First-principles data

rocksalt CTi by PBEsol -> unit cell volume (8 atoms) 79.14 Å³, volume per atom 9.893 Å³
F5LaSr (space group C2/c) by PBEsol -> cell volume 415.5 Å³, number of formula units Z 4
In3PdSr2 (space group Cm) by PBEsol -> cell volume V 320.8 Å³, number of atoms in the cell 12
SrErIr4 (space group F-43m) by r2SCAN -> cell volume V (24 atoms) 438.4 Å³
CoFe2Rh (space group P4/mmm) by r2SCAN -> volume of the unit cell 50.16 Å³, number of formula units Z 1
F6HIrK (space group P1) by r2SCAN -> volume of the unit cell 128.7 Å³, number of atoms in the cell 9
CrMo2WPt4Pd4 (space group Pmm2) by PBEsol -> cell volume 174.1 Å³, number of formula units Z 1, volume per atom 14.51 Å³
MgO3Zn2 (space group P3m1) by PBEsol -> unit-cell volume 70.84 Å³, number of atoms in the cell 6
Ru5Ti (space group Cmmm) by HSE06 -> unit cell volume 165.5 Å³, number of atoms in the cell 12
AsGa3In3Sb5 (space group Cm) by PBE+D3 -> cell volume V 757.9 Å³, number of formula units Z 2
C17Fe5PtO16 (space group P-1) by rVV10 -> unit cell volume (Z = 2) 1122 Å³, volume per atom 14.39 Å³
MoNb2 (space group I4/mmm) by r2SCAN+SOC -> cell volume 102.7 Å³, number of atoms in the cell 6
Co6H5Ni6 (space group P-3m1) by r2SCAN -> unit cell volume (17 atoms) 137.4 Å³, volume per atom 8.080 Å³
Cs3W2NCl10 (space group I4/mmm) by r2SCAN+U+rVV10 -> unit cell volume 960.3 Å³, number of formula units Z 2
As4Ga4In3Sb3 (space group R3m) by PBEsol -> volume of the unit cell (hexagonal axes) 1159 Å³, number of formula units Z 3, volume per atom 27.60 Å³
AuCu2S2 (space group I4/mmm) by MS0 -> conventional cell volume 172.4 Å³, number of atoms in the cell 10
MgZrTe3 (space group C2/m) by r2SCAN+rVV10 -> unit cell volume (20 atoms) 591.2 Å³
Co3O6Te (space group R3) by PBEsol (remark: not the ground state) -> unit cell volume (hexagonal axes) 313.9 Å³, number of atoms in the cell 30
Ge4SeTe3 (space group R3m) by r2SCAN+rVV10 -> cell volume (hexagonal axes) 633.6 Å³, number of formula units Z 3, volume per atom 26.40 Å³
Cd2SSe (space group P-4m2) by AM05 -> volume of the unit cell (4 atoms) 105.4 Å³, volume per atom 26.34 Å³
ordered Si0.5Sn0.5 (space group I-4m2) by PET-MAD-S 1.6 (machine-learned potential) -> cell volume V 87.26 Å³, number of atoms in the cell 4
Cl3CsPb (space group R-3c) by SCAN+rVV10 -> unit cell volume (hexagonal axes, Z = 6) 1043 Å³, volume per atom 34.77 Å³
tetragonal Mo5Si3 by r2SCAN+rVV10 -> volume of the conventional unit cell 452.5 Å³, number of atoms in the cell 32
AlCo2GaIr4 (space group P4/mmm) by LDA -> unit cell volume 102.3 Å³, number of formula units Z 1, volume per atom 12.78 Å³